DFT results

Compound  Symmetry  Functional  Result
rock-salt NdS  -  r²SCAN  unscreened plasma energy of the conduction electrons 6.69 eV; position of the lowest plasmon resonance 2.86 eV; spectral width of the transmission window above the plasmon 1.14 eV; −ε1/ε2 at 633 nm 5.1; solar absorptance of an opaque sample 21 %; daylight transmittance of a 10 nm film 82 %
YTiGa  P4/nmm  r²SCAN  unscreened plasma energy of the conduction electrons 2.87 eV; minimum Drude plasma frequency over polarization directions 1.87 eV; position of the lowest plasmon resonance 14.15 eV; −ε1/ε2 at 633 nm 0.03; solar absorptance of an opaque sample 48 %; daylight transmittance of a 10 nm film 30 %
Rh2Pt2Cu  C2/m  r²SCAN  unscreened plasma energy of the conduction electrons 3.99 eV; minimum Drude plasma frequency over polarization directions 3.91 eV; −ε1/ε2 at 633 nm 0.94; solar absorptance of an opaque sample 22 %; daylight transmittance of a 10 nm film 13 %; hyperbolic bandwidth 0.00 eV
ZrPt4In  Cmcm  r²SCAN  unscreened plasma energy of the conduction electrons 3.46 eV; minimum Drude plasma frequency over polarization directions 2.65 eV; position of the lowest plasmon resonance 12.50 eV; solar absorptance of an opaque sample 45 %; daylight transmittance of a 10 nm film 18 %; hyperbolic bandwidth 0.00 eV
CaCuAu  P-6m2  r²SCAN  unscreened plasma energy of the conduction electrons 5.91 eV; minimum Drude plasma frequency over polarization directions 4.79 eV; position of the lowest plasmon resonance 7.64 eV; −ε1/ε2 at 633 nm 0.99; solar absorptance of an opaque sample 37 %
BaAuGe2  Cmcm  r²SCAN  unscreened plasma energy of the conduction electrons 4.00 eV; minimum Drude plasma frequency over polarization directions 2.18 eV; position of the lowest plasmon resonance 11.75 eV; solar absorptance of an opaque sample 45 %; daylight transmittance of a 10 nm film 34 %; hyperbolic bandwidth 0.00 eV
Y2SbP  R-3m  r2SCAN+rVV10  unscreened plasma energy of the conduction electrons 2.41 eV; minimum Drude plasma frequency over polarization directions 2.22 eV; position of the lowest plasmon resonance 15.66 eV; solar absorptance of an opaque sample 62 %; daylight transmittance of a 10 nm film 43 %; hyperbolic bandwidth 0.00 eV
La2NTe  P4/nmm  r2SCAN+rVV10  unscreened plasma energy of the conduction electrons 3.63 eV; minimum Drude plasma frequency over polarization directions 1.49 eV; position of the lowest plasmon resonance 12.00 eV; solar absorptance of an opaque sample 66 %; daylight transmittance of a 10 nm film 77 %; hyperbolic bandwidth 0.54 eV